{"formula": "ZnKP", "sg": "P63/mmc, no. 194", "xc": "r2SCAN meta-GGA", "vibrational entropy (50 K) [J/(mol K)]": 10.5, "vibrational entropy (100 K) [J/(mol K)]": 35.7, "vibrational entropy (200 K) [J/(mol K)]": 75.0, "vibrational entropy (298 K) [J/(mol K)]": 102.0, "vibrational entropy (600 K) [J/(mol K)]": 152.4, "vibrational entropy (1000 K) [J/(mol K)]": 190.2}
{"formula": "Mo2Ba3O9", "sg": "R-3c, no. 167", "xc": "r2SCAN meta-GGA", "vibrational entropy (50 K) [J/(mol K)]": 46, "vibrational entropy (100 K) [J/(mol K)]": 125, "vibrational entropy (200 K) [J/(mol K)]": 256, "vibrational entropy (298 K) [J/(mol K)]": 357, "vibrational entropy (600 K) [J/(mol K)]": 570, "vibrational entropy (1000 K) [J/(mol K)]": 741}
{"formula": "PdCuO2", "sg": "Pmna, no. 53", "xc": "r2SCAN meta-GGA", "vibrational entropy (50 K) [J/(mol K)]": 5.2, "vibrational entropy (100 K) [J/(mol K)]": 20.4, "vibrational entropy (200 K) [J/(mol K)]": 52.4, "vibrational entropy (298 K) [J/(mol K)]": 80.0, "vibrational entropy (600 K) [J/(mol K)]": 140.4, "vibrational entropy (1000 K) [J/(mol K)]": 188.8}
{"formula": "SnBaSi2O6", "sg": "Cmcm, no. 63", "xc": "r2SCAN meta-GGA", "vibrational entropy (50 K) [J/(mol K)]": 18, "vibrational entropy (100 K) [J/(mol K)]": 59, "vibrational entropy (200 K) [J/(mol K)]": 137, "vibrational entropy (298 K) [J/(mol K)]": 200, "vibrational entropy (600 K) [J/(mol K)]": 340, "vibrational entropy (1000 K) [J/(mol K)]": 458}
{"formula": "In5RhLa", "sg": "P4/mmm, no. 123", "xc": "r2SCAN meta-GGA", "vibrational entropy (50 K) [J/(mol K)]": 47.6, "vibrational entropy (100 K) [J/(mol K)]": 127.4, "vibrational entropy (200 K) [J/(mol K)]": 235.2, "vibrational entropy (298 K) [J/(mol K)]": 301.7, "vibrational entropy (600 K) [J/(mol K)]": 422.1, "vibrational entropy (1000 K) [J/(mol K)]": 511.0}
{"formula": "ZrBaN2", "sg": "P4/nmm, no. 129", "xc": "r2SCAN meta-GGA", "vibrational entropy (50 K) [J/(mol K)]": 11.6, "vibrational entropy (100 K) [J/(mol K)]": 34.0, "vibrational entropy (200 K) [J/(mol K)]": 73.2, "vibrational entropy (298 K) [J/(mol K)]": 103.6, "vibrational entropy (600 K) [J/(mol K)]": 166.0, "vibrational entropy (1000 K) [J/(mol K)]": 215.2}
{"formula": "Mg3Si2O9H4", "sg": "P63cm, no. 185", "xc": "r2SCAN+rVV10", "vibrational entropy (50 K) [J/(mol K)]": 7, "vibrational entropy (100 K) [J/(mol K)]": 34, "vibrational entropy (200 K) [J/(mol K)]": 122, "vibrational entropy (298 K) [J/(mol K)]": 214, "vibrational entropy (600 K) [J/(mol K)]": 439, "vibrational entropy (1000 K) [J/(mol K)]": 635, "expt.": "Mg3Si2O9H4 (chrysotile, antigorite): standard entropy 221.3 J/(mol K) (298.15 K)"}
{"formula": "Gd3MoO7", "sg": "P212121", "xc": "r2SCAN+U", "vibrational entropy (50 K) [J/(mol K)]": 20, "vibrational entropy (100 K) [J/(mol K)]": 68, "vibrational entropy (200 K) [J/(mol K)]": 166, "vibrational entropy (298 K) [J/(mol K)]": 246, "vibrational entropy (600 K) [J/(mol K)]": 416, "vibrational entropy (1000 K) [J/(mol K)]": 550}
{"formula": "In2Mg6N", "sg": "Fm-3m, no. 225", "xc": "r2SCAN meta-GGA", "vibrational entropy (50 K) [J/(mol K)]": 25.2, "vibrational entropy (100 K) [J/(mol K)]": 84.6, "vibrational entropy (200 K) [J/(mol K)]": 192.6, "vibrational entropy (298 K) [J/(mol K)]": 270.0, "vibrational entropy (600 K) [J/(mol K)]": 418.5, "vibrational entropy (1000 K) [J/(mol K)]": 531.9}
{"formula": "θ-CuAl2", "sg": "I4/mcm", "xc": "r2SCAN meta-GGA", "vibrational entropy (50 K) [J/(mol K)]": 4.2, "vibrational entropy (100 K) [J/(mol K)]": 20.7, "vibrational entropy (200 K) [J/(mol K)]": 55.8, "vibrational entropy (298 K) [J/(mol K)]": 81.9, "vibrational entropy (600 K) [J/(mol K)]": 131.7, "vibrational entropy (1000 K) [J/(mol K)]": 169.5}
{"formula": "MoAl2O6", "sg": "P42/mnm, no. 136", "xc": "r2SCAN meta-GGA", "vibrational entropy (50 K) [J/(mol K)]": 2.7, "vibrational entropy (100 K) [J/(mol K)]": 17.1, "vibrational entropy (200 K) [J/(mol K)]": 67.5, "vibrational entropy (298 K) [J/(mol K)]": 120.6, "vibrational entropy (600 K) [J/(mol K)]": 246.6, "vibrational entropy (1000 K) [J/(mol K)]": 353.7}
{"formula": "orthorhombic perovskite zinc metagermanate (ZnGeO3)", "xc": "r2SCAN meta-GGA", "vibrational entropy (50 K) [J/(mol K)]": 4.0, "vibrational entropy (100 K) [J/(mol K)]": 19.5, "vibrational entropy (200 K) [J/(mol K)]": 56.0, "vibrational entropy (298 K) [J/(mol K)]": 89.5, "vibrational entropy (600 K) [J/(mol K)]": 163.5, "vibrational entropy (1000 K) [J/(mol K)]": 224.0}
{"formula": "α-Pb3V2O8", "sg": "C2", "xc": "r2SCAN meta-GGA", "vibrational entropy (50 K) [J/(mol K)]": 64, "vibrational entropy (100 K) [J/(mol K)]": 144, "vibrational entropy (200 K) [J/(mol K)]": 273, "vibrational entropy (298 K) [J/(mol K)]": 368, "vibrational entropy (600 K) [J/(mol K)]": 566, "vibrational entropy (1000 K) [J/(mol K)]": 723, "expt.": "Pb3V2O8 (P21/c): standard entropy 354 J/(mol K) (298 K)"}
{"formula": "Cu2Yb", "sg": "Imma, no. 74", "xc": "r2SCAN meta-GGA", "vibrational entropy (50 K) [J/(mol K)]": 17.4, "vibrational entropy (100 K) [J/(mol K)]": 49.5, "vibrational entropy (200 K) [J/(mol K)]": 94.8, "vibrational entropy (298 K) [J/(mol K)]": 123.3, "vibrational entropy (600 K) [J/(mol K)]": 174.6, "vibrational entropy (1000 K) [J/(mol K)]": 212.7}
{"formula": "thallium metaphosphate (TlPO3)", "sg": "P21/c, no. 14", "xc": "r2SCAN meta-GGA", "vibrational entropy (50 K) [J/(mol K)]": 32.5, "vibrational entropy (100 K) [J/(mol K)]": 62.5, "vibrational entropy (200 K) [J/(mol K)]": 105.0, "vibrational entropy (298 K) [J/(mol K)]": 136.5, "vibrational entropy (600 K) [J/(mol K)]": 205.5, "vibrational entropy (1000 K) [J/(mol K)]": 264.0}
{"formula": "ZnRh2Te4", "sg": "Fd-3m", "xc": "r2SCAN+rVV10", "vibrational entropy (50 K) [J/(mol K)]": 28.0, "vibrational entropy (100 K) [J/(mol K)]": 90.3, "vibrational entropy (200 K) [J/(mol K)]": 189.0, "vibrational entropy (298 K) [J/(mol K)]": 254.1, "vibrational entropy (600 K) [J/(mol K)]": 373.1, "vibrational entropy (1000 K) [J/(mol K)]": 462.0}